First-principles data

HfNbVN3 [Cm]
functional: r²SCAN+SOC
volume of the unit cell (12 atoms): 125.9 Å³
volume per atom: 10.49 Å³

Ti3Re8Al [P3m1]
functional: MACE-MPA-0 (machine-learned potential)
volume of the unit cell: 195.8 Å³
number of atoms in the cell: 12

Bi2Se5 [C2/m]
functional: rev-vdW-DF2
volume of the unit cell (Z = 2): 416.6 Å³

TlPdSb2O8 [Immm]
functional: DFT-HSE06
volume of the unit cell (24 atoms): 298.6 Å³